| formula | symmetry | system | theory | remark | defect formation enthalpy ΔHf [eV] |
|---|---|---|---|---|---|
| Mn₄AlSnC₂ | No. 187 | neutral aluminum-site vacancy, relative to the pure elements, supercell of 32 atoms | HSE06 | not the ground state; doubtful: it includes the strain energy of another functional's geometry | 1.90 |
| Mg7NiO8 | P4/mmm | neutral O vacancy, site 2e at 0 0.5 0.5, O-rich | r²SCAN+U | - | 6.05 |